Formula, Symmetry, Theory, Result
Ta2Hf2O9, "P2/m, No. 10", "r2SCAN, harmonic", zero-point energy by r2SCAN 67.8 meV per atom; vibrational entropy at 298 K by r2SCAN 263 J/(mol K)
V2In2O7, "C2/m, No. 12", "harmonic phonons (r2SCAN, with PBEsol+U's Born charges)", zero-point energy by r2SCAN 67.8 meV per atom; vibrational entropy at 298 K by r2SCAN 212 J/(mol K); harmonic heat capacity at 298 K by r2SCAN 208 J/(mol K)